DFT results

When DyCuPb (P6_3/mmc, no. 194) is calculated with r²SCAN, the modulus of rigidity is 43.3 GPa, the modulus of elasticity in tension is 109 GPa, the transverse contraction ratio is 0.26, the ρ is 10.7 g/cm3, the inverse volume compressibility is 72.7 GPa and the AU is 0.37. We ran r²SCAN on Mg2ZrAg (P4/mmm) and found that its modulus of rigidity is 35.2 GPa, its modulus of elasticity in tension is 90.3 GPa, its transverse contraction ratio is 0.28, its ρ is 5.07 g/cm3, its inverse volume compressibility is 69.1 GPa and its AU is 1.3. When Ag3TiS4 (P-43m) is calculated with r²SCAN+rVV10, the modulus of rigidity is 8.1 GPa, the modulus of elasticity in tension is 22.2 GPa, the transverse contraction ratio is 0.37, the ρ is 3.90 g/cm3, the inverse volume compressibility is 28.2 GPa and the AU is 3.9. We ran r²SCAN on Co6Al5Si (Cmmm, no. 65) and found that its modulus of rigidity is 129 GPa and its modulus of elasticity in tension is 316 GPa.